Calculated properties

gadolinium niobium oxide Gd3NbO7 in Pnma, no. 62
functional: r²SCAN shifted to the HSE06 gap
direct-transition absorption onset at α = 1 × 10⁴ cm⁻¹: 4.73 eV
calculated energy difference ΔE (absorption onset minus band gap): 0.34 eV
direct-transition absorption onset at α = 10 × 10⁴ cm⁻¹: 5.24 eV
direct contribution to the absorption coefficient at 589 nm: 0.00 per μm
η_max of an ideal 0.5 μm thick solar cell (direct transitions only): 0.0 %